Computed values

## SrPt2CuGa4 in R-3m, #166
r2SCAN results
elastic constant (C11): 163 GPa
elastic constant (C12): 88.1 GPa
elastic constant (C13): 40.0 GPa
elastic constant (C33): 108 GPa
elastic constant (C44): 24.9 GPa
elastic constant (C14): -24.6 GPa

## NiPd2Cu2 in C2/m, #12
r2SCAN results
elastic constant (C11): 242 GPa
elastic constant (C12): 163 GPa
elastic constant (C13): 116 GPa
elastic constant (C22): 215 GPa
elastic constant (C23): 147 GPa
elastic constant (C33): 258 GPa

## K3Gd(BO3)2 in Pnnm, #58
r2SCAN results
elastic constant (C11): 71.4 GPa
elastic constant (C12): 55.8 GPa
elastic constant (C13): 37.6 GPa
elastic constant (C22): 184 GPa
elastic constant (C23): 65.8 GPa
elastic constant (C33): 178 GPa

## Cu2CdSnTe2Se2 in Fmm2, #42
r2SCAN+rVV10 results
elastic constant (C11): 91.0 GPa
elastic constant (C12): 30.1 GPa
elastic constant (C13): 48.7 GPa
elastic constant (C22): 92.6 GPa
elastic constant (C23): 47.4 GPa
elastic constant (C33): 73.4 GPa

## C9H14O4S in P-1, #2
r2SCAN+rVV10 results
elastic constant (C11): 22.1 GPa
elastic constant (C12): 6.3 GPa
elastic constant (C13): 11.0 GPa
elastic constant (C22): 19.4 GPa
elastic constant (C23): 12.9 GPa
elastic constant (C33): 21.9 GPa

## Gd3MgO in Pm-3m, #221
r2SCAN results
elastic constant (C11): 112 GPa
elastic constant (C12): 44.2 GPa
elastic constant (C44): 44.2 GPa

## PtCu5Au4 in P4/mmm, #123
r2SCAN results
elastic constant (C11): 214 GPa
elastic constant (C12): 141 GPa
elastic constant (C13): 158 GPa
elastic constant (C33): 178 GPa
elastic constant (C44): 72.2 GPa
elastic constant (C66): 47.1 GPa

## C18H26CuN4O8S2 in P-1
r2SCAN+rVV10 results
elastic constant (C45): 1.9 GPa
elastic constant (C46): 1.1 GPa
elastic constant (C56): -0.7 GPa